DFT results

1. Ag4Al7GaNa4O16 in P3m1, #156: HSE unit cell volume 330.2 Å³, number of formula units Z 1
2. AgSe2Y in P3m1, #156: r²SCAN unit cell volume 105.6 Å³, number of formula units Z 1, volume per atom 26.40 Å³
3. InGa2B2Sb5 in R3m: MACE-MPA-0 (machine-learned potential) unit cell volume (hexagonal axes) 783.9 Å³, number of formula units Z 3
4. I3O9Yb in P21/c, #14: r²SCAN unit cell volume (Z = 4) 797.7 Å³